Computed values

We ran r²SCAN on Zr3Mn3Sn2Si (zirconium manganese tin silicide) (space group P-62m) and found that its cell volume V (9 atoms) is 169.7 Å³.
We ran MACE-MPA-0+D3(BJ) (machine-learned potential) on HgI2 (mercury iodide) (space group R-3m) and found that its cell volume V (hexagonal axes, Z = 6) is 637.1 Å³.
When Ca2PtO4 (calcium platinum oxide) (space group Pbam) is calculated with r²SCAN+rVV10, the cell volume V (Z = 2) is 173.6 Å³.
We ran MACE-MPA-0 (machine-learned potential) on B3 MgSe and found that its cell volume V (Z = 4) is 216.7 Å³.
When Lu2AuO2I3 (space group P-1) is calculated with r²SCAN, the cell volume V (Z = 2) is 472.3 Å³.
When PtGe2I6 (space group Fdd2) is calculated with r²SCAN+rVV10, the cell volume V (Z = 8) is 3190 Å³.
We ran GGA-PBEsol on Sr5Se3STe (space group Cm) and found that its cell volume V is 607.6 Å³ and its number of formula units Z is 2.
We ran r²SCAN+rVV10 on Li3LaS2I2 (space group R-3m) and found that its cell volume V (hexagonal axes, Z = 3) is 589.2 Å³.
When intermetallic Mn4RuGa5 (space group P4/mmm) is calculated with r²SCAN, the cell volume V is 141.7 Å³ and the number of formula units Z is 1.
We ran HSE06 on Li2LuYO4 (space group P21) and found that its cell volume V is 201.1 Å³, its number of atoms in the cell is 16 and its volume per atom is 12.57 Å³.
We ran SCAN+rVV10 on intermetallic Nb2Ru (space group P-3m1) and found that its cell volume V is 96.92 Å³ and its number of atoms in the cell is 6.
We ran PET-OMat-S (machine-learned potential) on intermetallic PdCoIn4 (space group P4/mmm) and found that its cell volume V is 127.4 Å³ and its number of formula units Z is 1.
When Al5P3N2 (space group R3m) is calculated with GGA-PBE, the cell volume V (hexagonal axes, Z = 3) is 493.8 Å³.
When Ce2FeGe4 (space group Amm2) is calculated with MACE-MPA-0 (machine-learned potential), the cell volume V (Z = 2) is 286.1 Å³.
When intermetallic Sr2RuGa6 (space group P-3m1) is calculated with r²SCAN, the cell volume V is 183.2 Å³ and the number of atoms in the cell is 9.
When Bi9Se4S2 (space group P-1) is calculated with r²SCAN, the cell volume V is 469.2 Å³ and the number of formula units Z is 1.
When AgHg2InSe4 (silver mercury indium selenide) (space group Ama2) is calculated with GGA-PBEsol, the cell volume V is 900.7 Å³ and the number of formula units Z is 4.
When NbVBr6 (niobium vanadium bromide) (space group Fm-3m) is calculated with PET-OMat-S (machine-learned potential), the cell volume V (32 atoms) is 1129 Å³.
We ran rSCAN on CaSiO3 (space group R-3c) and found that its cell volume V (hexagonal axes, 30 atoms) is 272.7 Å³.
We ran r²SCAN on intermetallic Sc2Au2CuAg (space group I4/mmm) and found that its cell volume V is 420.9 Å³ and its number of formula units Z is 4.
We ran PET-OMAD-S (machine-learned potential) on palmierite-type Sr3V2O8 and found that its cell volume V (hexagonal axes) is 538.3 Å³ and its number of formula units Z is 3.
We ran HSE06 on Ga3B2NAs4 (space group R3m) and found that its cell volume V (hexagonal axes) is 498.9 Å³ and its number of atoms in the cell is 30.
When intermetallic Na4Pd3 (space group P6/mmm) is calculated with r²SCAN, the cell volume V is 138.3 Å³ and the number of atoms in the cell is 7.
When ScSbCo2O6 (space group R3) is calculated with r²SCAN (remark: not the ground state), the cell volume V (hexagonal axes) is 331.3 Å³ and the number of atoms in the cell is 30.
When LaOs3BeB (lanthanum osmium beryllium boride) (space group P6_3/mmc) is calculated with r²SCAN, the cell volume V is 171.8 Å³, the number of formula units Z is 2 and the volume per atom is 14.32 Å³.
We ran r²SCAN on Zr2Ni3P3 (zirconium nickel phosphide) (space group Pnma) and found that its cell volume V (32 atoms) is 445.1 Å³ and its volume per atom is 13.91 Å³.
When Cs2CaNb6Cl18 (space group R-3) is calculated with r²SCAN+rVV10, the cell volume V (hexagonal axes) is 1970 Å³ and the number of formula units Z is 3.
We ran SevenNet-l3i5 (machine-learned potential) on Lu2VCrO6 (lutetium vanadium chromium oxide) (space group P4/mmm) and found that its cell volume V is 114.4 Å³ and its number of formula units Z is 1.
We ran GGA-PBEsol on LiPN2 (space group I-42d) and found that its cell volume V is 148.8 Å³ and its number of formula units Z is 4.
We ran PET-OMat-S+D3(BJ) (machine-learned potential) on SrCaMgAs2 (strontium calcium magnesium arsenide) (space group Cmc2_1) and found that its cell volume V (Z = 4) is 513.0 Å³.
When intermetallic ZrRh2Cu (space group P4/mmm) is calculated with GGA-PBEsol, the cell volume V is 57.93 Å³, the number of atoms in the cell is 4 and the volume per atom is 14.48 Å³.
We ran PBEsol+SOC on C15 ScAl2 (space group Fd-3m) and found that its cell volume V (Z = 8) is 426.9 Å³.